MoMnNi6 (P4/mmm, No. 123)
functional: r2SCAN meta-GGA
magnetic moment: 0.00 μB per formula unit